Computed values

MnRuZn2 (I4/mmm) was studied in r2SCAN, where its V_zz at the Mn nucleus equals 5.55 ×10²¹ V/m², its EFG asymmetry (Mn) equals 0.00, its Mn quadrupolar coupling constant C_Q (absolute value) equals 44.3 MHz, its highest nuclear quadrupole resonance frequency of manganese equals 13.3 MHz, its V_zz at the Ru nucleus equals -4.10 ×10²¹ V/m² and its EFG asymmetry (Ru) equals 0.00.